Calculated properties

At the r2SCAN+rVV10 level, FeSi-type osmium monosilicide(100) (remark: about 0.5 eV more on a face of like energy) shows a surface semilocal EA of 4.36 eV and a surface ionisation energy I at the semilocal level of 4.97 eV.
According to GAM, LuO₃Y(0001) [R-3, rhombohedral] (9.9 Å thick film) has a valence band maximum below the vacuum level of 3.62 eV.
At the r²SCAN level, Mo₃W [P2/m, monoclinic] (remark: metallic, and in good metals electrons carry most of the heat) shows an electronic thermal conductivity κ_e at room temperature estimated using the Wiedemann-Franz law of 130 W m-1 K-1, a bulk-to-shear modulus ratio of 2.11, a longitudinal acoustic velocity of 6.11 km/s, a shear wave velocity of 3.29 km/s, an average sound velocity of 3.67 km/s, a θ_D of 437 K and a minimum lattice thermal conductivity of 1.1 W m-1 K-1.
At the HSE level, Mg3PN3 [P63/mmc] (at 6 GPa) shows a cell volume per atom of 12.3 Å3/atom.
At the B3LYP level, portlandite calcium hydroxide (remark: the highest of several in any direction) shows a zone-center LO phonon frequency of 3840 1/cm.
According to r²SCAN, C₃Sr₂ [Pnnm, orthorhombic] has a calculated lowest direct band-gap energy E_dir of 1.907 eV.
According to r2SCAN+U, FeO₁₃Te₆ [P-1, triclinic] has a calculated smallest direct gap of 2.15 eV and a calculated E_gap with SO coupling of 2.09 eV.
At the r2SCAN+U level, Cs₂NpO₁₀S₂ [P2₁/c, monoclinic] shows a S 3p PDOS per atom integrated over occupied states of 1.2, a sulfur 3p band centre (filled states only, valence band top at zero) of -5.90 eV, an O 2p PDOS per atom integrated over occupied states of 4.7 and an oxygen 2p band centre (filled states only, valence band top at zero) of -2.66 eV.